compound & space group & system & method & remark & result \\
\hline
La₂ScN₃ & #62 & - & r2SCAN meta-GGA & - & total magnetic moment per atom 0.00 μB per atom \\
Te₂SeO₇ & #31 & Co substitutional on Te (CoTe) & the study of a defect (r2SCAN+rVV10, along one configuration coordinate) & - & FWHM of the defect emission band at 300 K 0.55 eV; defect Huang-Rhys factor S 16.1 \\
Ti₃ZnAl₂ & #65 & - & r2SCAN meta-GGA & - & ħω_p 3.64 eV; rms electron group velocity at EF 5.06 ×10⁵ m/s; ρ0λ product 20.0 ×10⁻¹⁶ Ω m²; minimum plasma frequency 2.55 eV; maximum plasma frequency 4.17 eV; resistivity × MFP along the best axis 15.6 ×10⁻¹⁶ Ω m² \\
MgCdSi₂P₄ & #82 & Li substitutional on Cd (LiCd) & r2SCAN with HSE06 band edges & further charges may be stable & unpaired-electron count n_unp at a net charge of 0 1; unpaired-electron count n_unp at a net charge of -1 0.00 \\